trigonal CsLiZrF6 [P312, trigonal] by DFT-HSE06 → formation enthalpy -3.58 eV atom⁻¹
monoclinic Cs2NaInCl4 [P2/m, monoclinic] by SevenNet-l3i5 (machine-learned potential) → formation enthalpy -1.64 eV atom⁻¹
Bi2Sb2Te3 [R-3m, rhombohedral], random alloy by r2SCAN+rVV10 → formation enthalpy -0.14 eV atom⁻¹
tetragonal Cs2GeF2Cl4 [I4/mmm, tetragonal] by r2SCAN+D3(BJ)-ATM (remark: doubtful: it includes the strain energy of another functional's geometry) → formation enthalpy -2.13 eV atom⁻¹
A15 Zr3Au [Pm-3n] by r2SCAN+D3 → formation enthalpy -0.38 eV atom⁻¹
monoclinic Mg2ZrTiO6 [C2/m, monoclinic] by DFT (LDA) (remark: doubtful: it includes the strain energy of another functional's geometry) → formation enthalpy -3.32 eV atom⁻¹
CsKTeBr4I2 [I-4m2] by optPBE-vdW → formation enthalpy -1.27 eV atom⁻¹
RbCdYBr6 [P312] by optB88-vdW (remark: doubtful: it relaxed to a cell whose proportions differ from the given one's by over 8%) → formation enthalpy -1.90 eV atom⁻¹
LuAg3Au [I4/m], random alloy by DFT-r2SCAN → formation enthalpy -0.34 eV atom⁻¹
Al4B3As7 [R3m] by DFT-r2SCAN → formation enthalpy -0.16 eV atom⁻¹
Bi10Cu11Sb2S23 [Pm] by DFT-r2SCAN → formation enthalpy -0.32 eV atom⁻¹
monoclinic BaVO3 [Cm, monoclinic] by r2SCAN+U → formation enthalpy -2.89 eV atom⁻¹